Computed values

AlTeBr (No. 29), orbitals: Al Br Te by r2SCAN+rVV10 -> proportion of tellurium p states at the top of the valence band of a free-standing single layer 62 %, proportion of aluminum s states at the bottom of the conduction band of a free-standing single layer 31 %, Al p-projected share of the lowest unoccupied states of the isolated monolayer 26 %, proportion of bromine s states at the bottom of the conduction band of a free-standing single layer 1 %, Br p-projected share of the lowest unoccupied states of the isolated monolayer 6 %, proportion of tellurium s states at the bottom of the conduction band of a free-standing single layer 5 %